Calculated properties

* Br<sub>5</sub>FRb<sub>2</sub>Re in I4mm: r²SCAN+rVV10 max. atomic-sphere spin moment m<sub>s</sub> 1.33 μ_B
* I4/mcm CuAl2(101) on P63/mmc MoSe2(0001): r²SCAN+rVV10 with HSE06 band edges (remark: this method failed a lab check: a barrier's change between two metals on one substrate) n-SBH 0.531 eV, p-SBH 0.870 eV
* WS2 on HgI2: r²SCAN+rVV10 areal binding energy 11.44 meV Å⁻², van der Waals gap 3.54 Å, interface dipole (ID) 0.001 eV
* FeSc<sub>2</sub>Zr in Cmcm: r²SCAN Sc 3d projected DOS at the Fermi level (states/eV per Sc atom) 0.54, Zr 4d projected DOS at the Fermi level (states/eV per Zr atom) 0.95, Fe 3d projected DOS at the Fermi level (states/eV per Fe atom) 0.35
* magnesium zirconium trioxide (MgZrO<sub>3</sub>) in R3c: r²SCAN m<sub>e</sub>* in the ab plane 2.0 mₑ, electron effective mass along c 2.3 mₑ
* Cl<sub>4</sub>CuO<sub>2</sub>Rb<sub>2</sub> in I4/mmm: r²SCAN+rVV10 valence-band hole effective mass within the ab plane 5.7 mₑ
* CaN<sub>6</sub>Y<sub>3</sub>Zr<sub>2</sub> in C2/m: r²SCAN resistivity × MFP, worst axis 34.6 ×10⁻¹⁶ Ω m²
* GeLiN<sub>3</sub>Si in Cc: r²SCAN calculated E<sub>g</sub> 4.4 eV
* CaPdRuSi<sub>2</sub> in I-4m2: r²SCAN real part of the dielectric function at 633 nm -3.3, ε″(633 nm) 17
* AlCo<sub>4</sub>Fe<sub>2</sub>Si in R-3m: r²SCAN spectral width of the hyperbolic regime 0.00 eV, average interband ε₂ between 800 and 2500 nm 7.3
* calcite LuBO3 in R-3c: r²SCAN Lu root mean square displacement (1D RMSD) at 298 K 0.070 Å, B root mean square displacement (1D RMSD) at 298 K 0.072 Å, O root mean square displacement (1D RMSD) at 298 K 0.085 Å
* In<sub>3</sub>Mg<sub>2</sub>Pt<sub>4</sub> in Cmce: r²SCAN interband part of Im ε(ω) at a photon energy of 0.5 eV 111, interband part of Im ε(ω) at a photon energy of 0.75 eV 65, interband part of Im ε(ω) at a photon energy of 1 eV 42, interband part of Im ε(ω) at a photon energy of 1.25 eV 25, interband part of Im ε(ω) at a photon energy of 1.5 eV 20, interband part of Im ε(ω) at a photon energy of 2 eV 14
* Ag<sub>5</sub>Au<sub>2</sub>Pd<sub>3</sub> in P-1: r²SCAN avg. Bader charge (Pd) -0.10 e, avg. Bader charge (Ag) 0.15 e, avg. Bader charge (Au) -0.23 e
* aluminium nitride (AlN), Be<sub>Al</sub>–Hf<sub>Al</sub>: HSE06 total magnetization for charge state q = +1 1 μ_B, total magnetization for charge state q = 0 0 μ_B, total magnetization for charge state q = -1 1 μ_B
* Fe<sub>5</sub>Zr in F-43m, at p = 5 GPa: HISS DOS within ~0.2 eV of E<sub>F</sub> 0.150 states/eV per atom, spin polarisation of the electronic states near the Fermi level 47.77 %, largest atomic spin magnetic moment 3.204 μ_B
* Fe<sub>4</sub>Mo<sub>5</sub>NaO<sub>20</sub> in P-1: r²SCAN+U a-axis hole mass m<sub>h</sub>,a 18 mₑ
* AsPd<sub>5</sub>Tl in P4/mmm: r²SCAN electron-phonon interaction constant λ<sub>el</sub>-ph 0.12, share of the total EPC constant due to the three lowest-frequency phonon branches 27 %, critical temperature for superconductivity 0.00 K, anisotropic T<sub>c</sub> 0.00 K, electronic specific heat coefficient γ including electron-phonon enhancement 2.7 mJ/(K² mol of formula units), total DOS at the Fermi level (both spins) 0.15 per eV per atom
* NbPt<sub>2</sub>ScSn<sub>2</sub> in Pmn2<sub>1</sub>: r²SCAN a-axis hole mass m<sub>h</sub>,a 0.43 mₑ, hole effective mass along the c axis 1.1 mₑ, hole effective mass along b 3.7 mₑ
* Ba<sub>3</sub>P<sub>4</sub>Sn<sub>2</sub> in P2<sub>1</sub>/c, S<sub>P</sub>, Wyckoff position 4e (0.07, 0.68, 0.2), at the chemical potential limit most favorable to the defect: r²SCAN+rVV10 with HSE06 band edges (remark: further charges may be stable) E<sub>form</sub> at the VBM (q = +1) -0.15 eV, E<sub>form</sub> at the VBM (q = -1) 2.29 eV
* Bi<sub>2</sub>FeO<sub>6</sub>Sn in P2<sub>1</sub>/c: HSE06 calculated minimum vertical gap between the valence and conduction bands 3.05 eV, calculated E<sub>gap</sub> with SO coupling 2.48 eV
* Ag0.75Cu1.25CdSiS4 in Pmn21, random alloy: r²SCAN mixing energy 9.8 meV atom⁻¹, solid-solution interaction parameter W 0.166 eV per shared site, D<sub>calc</sub> 4.41 g cm⁻³, (V − V<sub>Vegard</sub>)/V<sub>Vegard</sub> -0.2 %
* PdV<sub>8</sub> in I4/mmm: PBEsol (remark: without LO-TO splitting) maximum zone-center phonon frequency (no LO-TO splitting) 332 cm⁻¹
* Ag<sub>2</sub>F<sub>7</sub>ScZn in Imm2: r²SCAN electron effective mass along a 0.59 mₑ, electron effective mass along c 0.59 mₑ, electron effective mass along [010] 0.60 mₑ
* bcc Cr(110)/cubic GaSb(110) interface: r²SCAN+rVV10 (remark: this method failed a lab check: work of separation) work of separation per unit area 2.37 J m⁻²